Computed values

When Al2ZnSe4 (space group I-42m) is calculated with WC (remark: doubtful: it includes the strain energy of another functional's geometry), the ΔE relative to P-42m is -0.18 meV/atom.
When Cu2Sb-type AlMnGe is calculated with PBEsol+DMFT, the largest screened d-shell local moment in the paramagnetic phase is 2.130 Bohr magnetons and the highest instantaneous on-site magnetic moment of the d electrons is 2.696 Bohr magnetons.
When Sr2MnO2Cl2 (space group I4/mmm) (+1.6% uniaxial strain along [001]) is calculated with r²SCAN+rVV10, the mean density of states in a window of roughly ±0.2 eV centred on E_F is 0.139 states/eV per atom, the DOS spin polarization near E_F is -74.44 %, the highest spin moment of any atom is 4.193 Bohr magnetons, the strain energy per atom is 1.244 meV/atom and the uniaxial stress σ (positive in tension) is 1.206 GPa.
We ran DFT (r2SCAN) on NaLaMgH6 (space group P3) and found that its effective mass of electrons in the (001) plane is 1.4 m₀ and its electron effective mass along [001] is 2.8 m₀.
We ran r²SCAN+U and HSE06 on ScNi2AsO6 (space group R3) and found that its 11 component of the elastic stiffness tensor in Voigt notation is 345 GPa, its 12 component of the elastic stiffness tensor in Voigt notation is 150 GPa, its 13 component of the elastic stiffness tensor in Voigt notation is 131 GPa, its 33 component of the elastic stiffness tensor in Voigt notation is 324 GPa, its 44 component of the elastic stiffness tensor in Voigt notation is 110 GPa and its 14 component of the elastic stiffness tensor in Voigt notation is -3.6 GPa.
We ran r²SCAN+SOC on an In substitutional on Ga in GaZr2C (space group R3m) (on 1 of 7 sublattice sites) and found that its mean density of states in a window of roughly ±0.4 eV centred on E_F is 0.366 states/eV per atom.
We ran DFT (r2SCAN) on Al2AuPd2 (space group P4/mbm) and found that its abs. cross section per particle volume (small sphere in water, 400–700 nm) is 18 μm²/μm³ and its abs. cross section per particle volume (small sphere in water, 700–1350 nm) is 6.7 μm²/μm³.
When an I substitutional on Te in 2H-MoTe2 (Δμ at the growth limit of lowest defect ΔH_f) is calculated with r²SCAN+rVV10 with HSE06 band edges, the defect formation energy with E_F halfway between the VBM and CBM is 1.54 eV.
We ran HSEsol on Rh6Zr5Sc(010) surface (space group Cmmm) (6.9 Å slab) and found that its mean density of states in a window of roughly ±0.2 eV centred on E_F is 0.472 states/eV per atom.
When RhSr2F8 (space group C2/m) is calculated with DFT (r2SCAN), the n-type DOS effective mass is 19 m₀, the effective density of states for electrons at T = 300 K is 2e+21 cm⁻³, the CB1–CB2 separation within the CBM spin channel is 1.88 eV, the m_h* (DOS) is 26 m₀, the valence-band effective DOS at 300 K is 3.3e+21 cm⁻³ and the splitting between the top valence band and the next same-spin band is 0.33 eV.
We ran DFT (r2SCAN) on Ti2CSe (space group P6_3/mmc) and found that its wavelength of the dip in R(λ) is 440 nm and its R_min at the reflectivity dip is 32 %.
We ran r²SCAN+rVV10 on Al2Co5Te3 (space group P-3m1) and found that its formation enthalpy is -0.25 eV/atom.
We ran r²SCAN+U+rVV10 on KTiI3 (space group P1) and found that its effective hole mass parallel to a is 21 m₀.
When MgHfZrPd (space group P4mm) is calculated with PET-MAD-S 1.6 (machine-learned potential), the bulk modulus B is 81 GPa.
When BaNi4Ga6 (space group P-6m2) is calculated with DFT (r2SCAN), the mean Bader basin volume V_Bader of Ba is 23.0 Å^3, the mean Bader basin volume V_Bader of Ni is 14.4 Å^3 and the mean Bader basin volume V_Bader of Ga is 15.3 Å^3.
When C14H16N2S (space group P-1) is calculated with r²SCAN+rVV10, the 24 component of the elastic stiffness tensor in Voigt notation is 3.9 GPa, the 25 component of the elastic stiffness tensor in Voigt notation is 1.3 GPa, the 26 component of the elastic stiffness tensor in Voigt notation is -0.7 GPa, the 34 component of the elastic stiffness tensor in Voigt notation is 0.0 GPa, the 35 component of the elastic stiffness tensor in Voigt notation is 3.1 GPa and the 36 component of the elastic stiffness tensor in Voigt notation is -1.4 GPa.
When Na4Be4AsP3 (space group Imm2) is calculated with hybrid DFT (HSE06), the longitudinal wave speed c_L in a polycrystal is 6.740 km s⁻¹, the aggregate shear-wave velocity V_S is 4.145 km s⁻¹ and the Debye temperature derived from elastic moduli is 524.6 K.
We ran r²SCAN+rVV10 on Ga2RbCsCl8 (space group R-3) and found that its magnitude of the Rb quadrupole coupling constant is 1.71 MHz, its highest Rb NQR frequency is 0.856 MHz, its EFG tensor eigenvalue V_zz for Ga is -0.45 ×10²¹ V/m², its Ga-site field-gradient asymmetry parameter is 0.00, its magnitude of the Ga quadrupole coupling constant is 1.87 MHz and its highest Ga NQR frequency is 0.936 MHz.
We ran rVV10 on MnSnS4 (space group P2/m) and found that its bulk modulus B is 42 GPa.
We ran r²SCAN+rVV10 on C5H5NICl (space group P2_1/m) and found that its m_e* along b is 3.9 m₀, its electron effective mass along [001] is 3.9 m₀ and its m_e* (⊥ bc) is 8.0 m₀.
When AuAgHf (space group I4mm) is calculated with DFT (r2SCAN), the Hf-site field-gradient asymmetry parameter is 0.00 and the Ag-site field-gradient asymmetry parameter is 0.00.
We ran r²SCAN+rVV10 on Ca2Au2Bi (space group P4/mbm) and found that its mean atomic volume is 24.6 Å^3/atom.
When C10H8N6O4Tl2 (space group P21/c) is calculated with hybrid DFT (HSE06), the calculated E_g^dir is 3.34 eV, the calculated band gap including spin-orbit coupling is 3.27 eV and the calculated smallest direct gap including spin–orbit coupling (SOC) is 3.34 eV.
When a native Pd interstitial in PdCdF6 (space group R-3) (Δμ at the growth limit of lowest defect ΔH_f) is calculated with r²SCAN with HSE06 band edges (remark: further charges may be stable), the energy of formation for net charge +1 with the electron chemical potential at the VBM is -0.52 eV.